1. Cd4ZnSeS4 (space group Cm): GGA-PBEsol volume of the unit cell 480.4 Å³, number of formula units Z 2
2. CaSe2 (space group C2/c): r²SCAN+D3(BJ)-ATM volume of the unit cell (Z = 4) 304.8 Å³
3. Ba4CoRe2O12 (space group R-3m): r²SCAN+U volume of the unit cell (hexagonal axes, Z = 3) 786.6 Å³, volume per atom 13.80 Å³
4. PbZrS3 (space group Pm-3m): LDA volume of the unit cell (5 atoms) 117.8 Å³
5. Na2Sn2O5 (space group C2/m): GGA-PBEsol volume of the unit cell (Z = 2) 294.2 Å³
6. OsOCl2 (space group Immm): r²SCAN+rVV10 volume of the unit cell 145.4 Å³, number of formula units Z 2, volume per atom 18.17 Å³
7. SrLa2Se4 (space group Cmcm): r²SCAN+rVV10 volume of the unit cell 873.3 Å³, number of atoms in the cell 28
8. TaPd5 (space group Cmmm): WC volume of the unit cell (Z = 2) 178.4 Å³, volume per atom 14.87 Å³
9. CdSnO2 (space group P4mm): r²SCAN+rVV10 volume of the unit cell 66.53 Å³, number of formula units Z 1
10. Sb4FeAl7O18 (space group P2): PBE+U volume of the unit cell (Z = 1) 370.5 Å³
11. PdPtS2 (space group Pmmm): HSEsol volume of the unit cell 72.88 Å³, number of atoms in the cell 4, volume per atom 18.22 Å³
12. cubic NaBH4 (space group F-43m): GGA-PBEsol volume of the unit cell (24 atoms) 216.4 Å³
13. CdH2 (space group Fm-3m): GGA-PBE volume of the unit cell (Z = 4) 132.3 Å³, volume per atom 11.03 Å³
14. InF (space group Pm-3m): MACE-MPA-0 (machine-learned potential) volume of the unit cell (Z = 1) 39.45 Å³, volume per atom 19.72 Å³
15. ordered PdGe0.5Si0.5 (space group P2_1): GGA-PBEsol volume of the unit cell 119.3 Å³, number of atoms in the cell 8, volume per atom 14.92 Å³
16. YSi2 (space group P6/mmm): LAK volume of the unit cell 57.51 Å³, number of atoms in the cell 3
17. Sc4TiNi2Si (space group Ima2): GGA-PBE volume of the unit cell (32 atoms) 583.7 Å³
18. TaRuCoPt (space group P2/m): PET-OMat-S (machine-learned potential) volume of the unit cell 56.96 Å³, number of atoms in the cell 4, volume per atom 14.24 Å³
19. Mg6Pt2Ag (space group P-3m1): GGA-PBEsol volume of the unit cell (9 atoms) 157.1 Å³
20. InGa2Al3P6 (space group P3m1): optB88-vdW volume of the unit cell 261.7 Å³, number of atoms in the cell 12
21. CaMn2O8 (space group P-3m1): vdW-DF2 volume of the unit cell (11 atoms) 172.7 Å³
22. TaMo3S8 (space group Imm2): r²SCAN+rVV10 volume of the unit cell 440.8 Å³, number of formula units Z 2, volume per atom 18.37 Å³
23. LaYAl2O6 (space group R32): SevenNet-0 (machine-learned potential) volume of the unit cell (hexagonal axes) 324.1 Å³, number of atoms in the cell 30
24. NiCo5Pd2 (space group P3m1): GGA-PBE volume of the unit cell 97.45 Å³, number of atoms in the cell 8